Ta4Mo3Ir (Pmmm), neutral Ta vacancy (next to 8 Mo), 32-atom cell by HSE06 hybrid DFT => density of states within about 0.4 eV of the Fermi energy 0.499 states/eV per atom
Nb2MoSe2S4 (Cm) by r2SCAN+rVV10 => S 3p-band center vs. E<sub>F</sub> (occupied states) -3.16 eV